DFT results

1. ordered SrBr1.6Cl0.4 (P4/n): r2SCAN+rVV10 bulk modulus B_0 31 GPa
2. MoSrN3 (P1), interstitial H atom (H_i): r2SCAN with HSE06 band edges trap level E_t − E_v (+1/0) 1.38 eV, trap depth E_c − E_t (+1/0) 0.05 eV
3. Sn3Ba9N2 (P-3m1): r²SCAN (remark: metallic, and in good metals electrons carry most of the heat) B/G ratio 1.38, longitudinal elastic wave velocity (v_l) 3.08 km s⁻¹, transverse elastic wave velocity v_t 1.87 km s⁻¹, Debye-averaged speed of sound 2.06 km s⁻¹, Debye characteristic temperature 185 K, theoretical minimum κ_L 0.34 W/m-K
4. KY3F10 (Fm-3m), Zr on Y's site: r2SCAN with HSE06 band edges (remark: further charges may be stable) N_unpaired (q = +1) 0.00, N_unpaired (q = 0) 1, N_unpaired (q = -1) 0.00, N_unpaired (q = -3) 0.00